Simulation summary

InTlS$_{2}$-III by r2SCAN (remark: doubtful: it includes the strain energy of another functional's geometry) -> relative energy E$_{rel}$ (reference: R-3m structure) -2.49 meV atom⁻¹
Bi in Im-3m by rSCAN (remark: doubtful: it includes the strain energy of another functional's geometry) -> relative energy E$_{rel}$ (reference: R-3m structure) 215.5 meV atom⁻¹